[DFT-r2SCAN] tetragonal Be7 N6 Si1 (P-4m2): unit cell volume = 101.5 Å³, number of formula units Z = 1
[DFT-r2SCAN] orthorhombic Li3 N1 O4 (Pmn21): unit cell volume (Z = 2) = 138.4 Å³, volume per atom = 8.650 Å³
[DFT-r2SCAN] orthorhombic B2 C4 Cr1 Ti2 V3 (Amm2): cell volume (Z = 2) = 223.0 Å³
[optPBE-vdW] monoclinic Al2 In1 Pd2 (C2/m): unit cell volume = 180.8 Å³, number of atoms in the cell = 10
[DFT-PBEsol] tetragonal Al5 Ni2 Pt1 Ru2 (P4/mmm): cell volume (Z = 1) = 128.7 Å³
[Tersoff (force field)] cubic Ge7 Si1 (P-43m): volume of the conventional unit cell = 178.2 Å³, number of formula units Z = 1, volume per atom = 22.28 Å³
[SevenNet-0+D3(BJ) (machine-learned potential)] tetragonal ordered Cd0.5Hg0.5Te (P-4m2): unit cell volume = 140.2 Å³, number of atoms in the cell = 4, volume per atom = 35.04 Å³
[r2SCANh] orthorhombic As12 Cd1 Mg3 S2 Si6 Zn4 (Pmm2): unit cell volume = 620.5 Å³, number of formula units Z = 1
[PET-OMat-S (machine-learned potential)] rhombohedral Mo1 Ta4 (R-3m): cell volume V (hexagonal axes) = 265.6 Å³, number of formula units Z = 3, volume per atom = 17.71 Å³
[r2SCAN+U+rVV10] trigonal Br6 Ge1 Tl1 V1 (P312): unit-cell volume (Z = 1) = 289.3 Å³
[DFT-PBE] hexagonal tungsten monocarbide (P63mc): conventional cell volume = 101.3 Å³, number of formula units Z = 4
[DFT-r2SCAN] hexagonal Sn4 Zr5 (P63/mcm): unit-cell volume (Z = 2) = 402.3 Å³, volume per atom = 22.35 Å³